Compound	Symmetry	Case	Method	Remark	Result	measured
LaCu2Si2	#139	(101) face, a half layer of La termination above Cu	r2SCAN	-	outer atoms move out from slab middle (La) -0.20 Å	-
calcium titanium trioxide (CaTiO3)	#74	-	r2SCAN	-	elastic constant (C11) 342 GPa; elastic constant (C12) 89.8 GPa; elastic constant (C13) 126 GPa; elastic constant (C22) 348 GPa; elastic constant (C23) 113 GPa; elastic constant (C33) 389 GPa	-
MoPd5Ag2	#139	-	r2SCAN	-	shear modulus 64.1 GPa; Young's modulus 170 GPa; Poisson ratio 0.33; density 11.3 g/cm³; hydrostatic bulk modulus 166 GPa; universal anisotropy index 0.46	-
chalcopyrite zinc germanium diphosphide	-	-	DD-RSH-CAM	-	calculated band gap 1.85 eV	band gap 2.2 eV (chalcopyrite, 298 K)
Sr3Sc(BO3)3	R-3	at 300 K	r2SCAN	-	lattice thermal conductivity within one 100 nm grain (a) 1.5 W/(m K); lattice thermal conductivity within one 100 nm grain (b) 1.5 W/(m K); lattice thermal conductivity within one 100 nm grain (c) 2.0 W/(m K)	-
ordered Cu3Ta0.5Nb0.5S4	#115	at 600 K	r2SCAN	-	frequency below which heat is carried (50%) 38 cm-1; frequency below which heat is carried (90%) 68 cm-1	-
Ba3YU2O9	Cm	-	r²SCAN+U	-	electrons per atom (filled shells, U 5f) 2.7; band centre from the valence band top (filled shells, U 5f) -2.31 eV; electrons per atom (filled shells, O 2p) 4.9; band centre from the valence band top (filled shells, O 2p) -4.35 eV	-
ZrTaW	#74	-	optB86b-vdW	-	volume 19.2 Å³/atom	-
kesterite Ag2ZnSiSe4	-	p-type transport	HSE06 + SOC	-	Seebeck coefficient at 300 K (doping 1e+18 per cm³) 575 μV/K; Seebeck coefficient at 300 K (doping 1e+19 per cm³) 383 μV/K; Seebeck coefficient at 300 K (doping 1e+20 per cm³) 225 μV/K; Seebeck coefficient at 300 K (doping 1e+21 per cm³) 102 μV/K	-
potassium metatantalate (KTaO3)	#221	-	HSE06	-	isotropic shear modulus 137 GPa; isotropic Young's modulus 338 GPa; isotropic Poisson's ratio 0.234; elastic constant C11 466 GPa; elastic constant C12 85.1 GPa; elastic constant C13 85.1 GPa	shear modulus 124 GPa, Young's modulus 316 GPa, Poisson's ratio 0.27, C11 393.6 GPa, C12 103 GPa (cubic, single crystal, 298 K)
Ta2Ru5As	#55	-	r2SCAN	-	field gradient Vzz (Ta) -9.79 ×10²¹ V/m²; field gradient's asymmetry (Ta) 0.06; quadrupole coupling size (Ta) 750 MHz; highest NQR line (Ta) 161 MHz; field gradient Vzz (As) 10.7 ×10²¹ V/m²; field gradient's asymmetry (As) 0.57	-
Cr3C (010) (Pnma)/Lu2SiO5 (20-1) (C2/c)	-	-	r²SCAN+rVV10 with HSE06 band edges	this method failed a lab check: a barrier's change between two metals on one substrate	electron barrier 1.90 eV; hole barrier 4.62 eV	-
Nb3In	#223	-	r2SCAN	-	states at the Fermi level 1.62 per eV per atom	-
Ba2CuAu	#26	-	r2SCAN	-	unscreened plasma energy of free electrons 2.44 eV; least unscreened plasma energy over polarisations 2.27 eV; lowest plasmon 7.62 eV; plasmonic quality −ε1/ε2 at 633 nm 0.47; sunlight absorbed by an opaque piece 43 %; daylight through a 10 nm film 42 %	-
ordered Hf0.5Ti2.5Sn2	#83	-	PBEsol	-	energy of formation -0.33 eV/atom	-
HfNb2C2	R-3m	-	r²SCAN+rVV10	-	bulk modulus 240 GPa	-